Calculated properties

BaTeSe4 (C2/c)
functional: r2SCAN+rVV10
nearest neighbours (Se–Se): 2.43 Å
nearest neighbours (Te–Se): 2.81 Å
nearest neighbours (Ba–Se): 3.31 Å

Cd3HgS4 (Pmn21, no. 31), mobile electrons
functional: r2SCAN with spin–orbit coupling
highest power factor over relaxation time (300 K): 1.4 ×10¹⁰ W/(m K² s)
highest power factor over relaxation time (600 K): 3.9 ×10¹⁰ W/(m K² s)
highest power factor over relaxation time (900 K): 7.1 ×10¹⁰ W/(m K² s)

CoCuAg2O4 (P2/m, no. 10), spin polarization neglected
functional: r2SCAN+U+rVV10
formation energy: -0.7 eV/atom

HfGe2(021) (Cmcm) deposited on ZrGe2(021) (Cmcm)
functional: r2SCAN+rVV10
work of separation: 2.75 J/m²
shortest distance across: 2.57 Å
contact potential: 0.00386 eV

PtSn2HfS8 (P3m1, no. 156), under biaxial strain of +3.6% in the (0001) plane
functional: DFT (r2SCAN)
calculated smallest direct gap: 1.515 eV

Pd4Zr3 (R-3, no. 148), Pd–Zr antisite pair, charge: 0
functional: DFT (r2SCAN)
energy to exchange two nearby atoms: 1.70 eV

ZrK2Br5I (I4mm, no. 107)
functional: evGW@r2SCAN
calculated smallest direct gap: 5.675 eV

La2C (R-3m, no. 166)
functional: optB86b-vdW
formation energy: -0.2 eV/atom

PbHfCl6 (C2/c)
functional: r2SCAN+rVV10
magnetic moment: 0.0 μB/atom

PdNi4Nb (F-43m, no. 216)
functional: DFT (r2SCAN)
permittivity at 633 nm (ε1): -7.2
permittivity at 633 nm (ε2): 29

Cu4Rh (R-3m, no. 166)
functional: DFT (r2SCAN)
remark: the magnetic order is undecided
largest atomic moment: 0.26 μB
magnetisation: 0.05 T
size of the spin polarisation at Fermi level: 25 %
lead of parallel spins over the best other order: 3 meV per magnetic atom

α-cupric pyrophosphate (C2/c, no. 15)
functional: DFT (r2SCAN)
vibrational free energy (50 K): 90 meV/atom
vibrational free energy (100 K): 88 meV/atom
vibrational free energy (200 K): 80 meV/atom
vibrational free energy (298 K): 66 meV/atom
vibrational free energy (600 K): -11 meV/atom
vibrational free energy (1000 K): -163 meV/atom

AgIn5Se8(001) (P-42m) deposited on Ge(110) (Fd-3m), coincidence cell 2
functional: r2SCAN+rVV10
work of separation: 0.802 J/m²
shortest distance across: 2.39 Å
interface dipole: 0.948 eV

SrBiO3 (C2/m), electrons
functional: r2SCAN with spin–orbit coupling
remark: The undoped crystal's own electrons and holes change the coefficient by 10 μV/K or more up to 10¹⁸ per cm³ at 600 K and up to 10¹⁹ at 900 K, and the second set's often at heavier doping and lower temperature too. Those values hang on the gap, and on giving electrons and holes the same relaxation time. r2SCAN usually makes a gap too narrow. HSE06 gives these bands a gap of 0.97 eV
Seebeck coefficient at 900 K (doping 1e+18 per cm³): -163 μV/K
Seebeck coefficient at 900 K (doping 1e+19 per cm³): -295 μV/K
Seebeck coefficient at 900 K (doping 1e+20 per cm³): -195 μV/K
Seebeck coefficient at 900 K (doping 1e+21 per cm³): -86 μV/K

In2TiZr3C2 (P3m1, no. 156)
functional: DFT (r2SCAN)
resistivity at 300 K: 15 μΩ cm

BiZnCa2Sb (Pmmn, no. 59)
functional: r2SCAN+rVV10
formation energy: -0.9 eV/atom